{"compound": "Y2IrPt3Al4", "space_group": "P-4m2", "method": "r2SCAN", "C_abs/V of a small sphere in water (400–700 nm) [μm²/μm³]": 22, "C_abs/V of a small sphere in water (700–1350 nm) [μm²/μm³]": 5.7}
{"compound": "LiHg3", "space_group": "P63/mmc", "method": "r2SCAN", "5d-projected local density of states at the Fermi level per eV per mercury atom": 0.008}
{"compound": "Cs3P7", "space_group": "P41", "method": "r2SCAN+rVV10", "formation energy from the elements [eV/atom]": -0.55}
{"compound": "ZrVPt6", "space_group": "P4/mmm", "method": "r2SCAN", "main component Vzz of the EFG tensor at V [×10²¹ V/m²]": 0.58, "V quadrupolar asymmetry parameter ηQ": 0.00, "absolute value of the nuclear quadrupole coupling constant of vanadium [MHz]": 0.731, "highest V NQR frequency [MHz]": 0.157}
{"compound": "PbSn2Po3", "space_group": "Immm", "method": "HSE06", "computed VBM–CBM gap [eV]": 0.00}
{"compound": "Ba2P6O17", "space_group": "P21", "method": "r2SCAN", "formation energy from the elements [eV/atom]": -2.57}
{"compound": "Sn2Si3", "space_group": "Imm2", "system": "at 3 GPa", "method": "r2SCAN", "largest Si–ligand distance in the first coordination shell [Å]": 2.558, "change in cell volume [%]": -3.928}
{"compound": "C24H24O18Yb2", "space_group": "P-1", "method": "r2SCAN+rVV10", "m*_DOS (electrons) [m0]": 21, "effective density of states in the conduction band at 300 K [cm^-3]": 2.4e+21, "energy distance to the next-lowest conduction band with the same spin orientation [eV]": 0.00, "energy separation to the opposite-spin conduction band minimum [eV]": 2.54, "hole effective mass mp* [m0]": 3.5, "effective mass of holes within the layers [m0]": 4.1}
{"compound": "HfZrB4", "space_group": "P6/mmm", "system": "biaxial ε∥ = -1%, (10-10) plane", "method": "r2SCAN", "volume per atom [Å^3/atom]": 9.9}
{"compound": "HfAs2O7", "space_group": "P21/c", "system": "silicon atom occupying an arsenic lattice site, site multiplicity 4, Wyckoff letter e, coordinates 0.28 0.69 0.57", "method": "r2SCAN with HSE06 band edges", "remark": "further charges may be stable", "no. of unpaired electrons for defect charge 0": 1, "no. of unpaired electrons for defect charge -1": 0.00}
{"compound": "Cs2HgNbBr6", "space_group": "R-3m", "method": "r2SCAN+rVV10", "occupied Br 4p band centre relative to the VBM [eV]": -3.21}
{"compound": "KCaVO4", "space_group": "P-1", "method": "HSE06", "net magnetic moment μ [μB/atom]": 0.00}